DFT results

BaMgPt$_{2}$In [I$\bar{4}$m2] by DFT-r2SCAN -> cell volume per atom 23.4 A^3/atom
Sr$_{2}$ScO$_{4}$ [I4/mmm] by DFT-HSE06 -> lowest ω$_{opt}$(Γ) (< 0 if imaginary) 68.89 cm^-1
Ba2SrAg [P4/mmm] by DFT-PBEsol -> orientation-averaged ρλ product 24.01 10⁻¹⁶ Ω m², ab-plane ρ × λ 20.20 10⁻¹⁶ Ω m², c-axis resistivity–mean free path product 38.55 10⁻¹⁶ Ω m², Poisson's ratio from the Hill-averaged bulk and shear moduli 0.256, polycrystalline longitudinal sound velocity 2.535 km s⁻¹, transverse sound velocity v$_{t}$ of the polycrystalline aggregate 1.451 km s⁻¹
Mg2Pd5Ag [I4/mmm] by DFT-r2SCAN -> elastic shear modulus 41.1 GPa, tensile modulus 112 GPa, Poisson's ratio ν 0.36, mass density 9.22 g/cm^3, bulk modulus (K) 134 GPa, universal anisotropy index A^U 2.5